Q: What does LDA give for a (110) slab of Sr4Mg3Ag in P4/mmm, no. 123 (slab thickness = 8.6 Å)?
A: The work function is 1.9 eV.

Q: What does r2SCAN give for Cu2Au3Sn in Cmmm, no. 65?
A: The density of states within about 0.2 eV of the Fermi level is 0.280 states/eV per atom, the shear modulus (Hill average) is 19.27 GPa, the Young's modulus (Hill average) is 55.06 GPa, the Poisson's ratio (Hill average) is 0.428, the longitudinal speed of sound in a polycrystal is 3.309 km/s and the transverse speed of sound in a polycrystal is 1.171 km/s.

Task: estimate the r2SCAN result for Zr2Ti3VO2 in Imm2, no. 44 (-2.4% [010] uniaxial strain).
Answer: lowest optical phonon at the zone centre (negative if imaginary) 148.0 cm⁻¹

Q: What does r2SCAN give for ZrMnGe in Pnma, no. 62?
A: The shear modulus is 86 GPa and the Young's modulus is 208 GPa.

Q: What does r2SCAN give for Sc3Al in P6_3/mmc, no. 194?
A: The magnetisation is 0.22 T and the spin polarisation at Fermi level is 51 %.

Q: What does PBEsol give for LuCr4Cu3O12 in Im-3, no. 204?
A: The bulk modulus is 243 GPa.

Q: What does BEEF-vdW give for TaNb3C2P2 in P3m1?
A: The density of states within about 0.2 eV of the Fermi level is 0.343 states/eV per atom.

Task: estimate the r2SCAN result for NaHoPd6O8 in Pm-3, no. 200.
Answer: permittivity at 633 nm (ε1) 0.96 and permittivity at 633 nm (ε2) 13

Task: estimate the r2SCAN result for MgHf5Ru6 in Immm, no. 71.
Answer: field gradient Vzz (Mg) -0.05 ×10²¹ V/m², field gradient's asymmetry (Mg) 0.71, quadrupole coupling size (Mg) 0.222 MHz and highest NQR line (Mg) 0.062 MHz

Q: What does r²SCAN50 give for Pb2O3 in P2_1/c, no. 14 (under 12 GPa pressure)?
A: The calculated smallest direct gap is 4.618 eV.

Q: What does r2SCAN give for MgRh4Sn6 in I-42m?
A: The absorption of a small sphere in water (400 to 700 nm) is 10 μm²/μm³ and the absorption of a small sphere in water (700 to 1350 nm) is 5.4 μm²/μm³.

Q: What does DSH give for Be2CdZn2Se5 in R3m, no. 160?
A: The calculated widest gap near the Fermi level is 2.868 eV and the calculated gap between filled and empty levels is 2.868 eV.

Q: What does r2SCAN give for CoGa(BO3)2 in R-3, no. 148?
A: The density is 4.99 g/cm³, the energy above competing phases is 30 meV/atom and the cohesive energy is 5.81 eV/atom.

Task: estimate the DD-RSH-CAM result for antisite arsenic on the sulfur sublattice in CdGaAsS in R3m, no. 160 (remark: further charges may be stable).
Answer: transition level above valence band (0/-1) 0.40 eV and transition level below conduction band (0/-1) 1.23 eV

Task: estimate the r2SCAN result for a (001) slab of HfGeTe in P4/nmm, no. 129 (terminated by Te over Hf).
Answer: outer atoms move out from slab middle (Te) -0.02 Å

Task: estimate the r2SCAN result for albite (NaAlSi3O8).
Answer: elastic constant (C45) 6.5 GPa, elastic constant (C46) -8.2 GPa and elastic constant (C56) -0.1 GPa